Computed values

r²SCAN+rVV10 run on Y8Sn3GeTe4 in R-3m finished: E above hull = 16 meV per atom, atomization energy per atom = 5.02 eV/atom, N(EF) = 0.14 per eV per atom, band-structure Sommerfeld coefficient γ_band = 5.1 mJ/(mol K²), crystallographic density Dx = 5.86 g/cm³, formation energy per atom including spin-orbit coupling = -1.314 eV/atom
DFT-r2SCAN run on ordered Sn0.25Si0.75O2 in No. 10 finished: lowest zone-center optical phonon frequency (negative if imaginary) = 181.2 cm-1, direction-averaged CLTE at 300 K = 3.967 ppm/K, mean Gruneisen parameter ⟨γ⟩ (300 K) = 1.159, Cp at 300 K = 45.96 J/(mol K), entropy S at T = 298.15 K = 32.64 J/(mol K)
DFT-r2SCAN run on Ti2FeCo3 in No. 166 finished: E above hull = 109 meV per atom, atomization energy per atom = 4.94 eV/atom, N(EF) = 0.94 per eV per atom, band-structure Sommerfeld coefficient γ_band = 13.32 mJ/(mol K²), crystallographic density Dx = 7.15 g/cm³
r²SCAN+rVV10 run on Ba2CaAl2As4 in No. 12 finished: constant-volume heat capacity at 50 K = 76.5 J/(mol K), constant-volume heat capacity at 100 K = 146.7 J/(mol K), constant-volume heat capacity at 200 K = 196.2 J/(mol K), constant-volume heat capacity at 298 K = 210.6 J/(mol K), constant-volume heat capacity at 600 K = 220.5 J/(mol K), constant-volume heat capacity at 1000 K = 223.2 J/(mol K)
DFT-r2SCAN run on W2Co3P in No. 194 finished: E above hull = 68 meV per atom, atomization energy per atom = 5.74 eV/atom, N(EF) = 0.79 per eV per atom, band-structure Sommerfeld coefficient γ_band = 11.16 mJ/(mol K²), crystallographic density Dx = 13.74 g/cm³, formation energy per atom including spin-orbit coupling = -0.148 eV/atom
PBEsol+DMFT run on Zr2ReRh in No. 123 finished: γ = 2.804 mJ/(mol K²)
PBEsol+DMFT run on WRu3 in Pm-3m finished: γ = 10.840 mJ/(mol K²)
PBEsol+DMFT run on HfTiCoIn in P4mm, +2% uniaxial strain along [110], other dimensions held finished: γ = 14.004 mJ/(mol K²)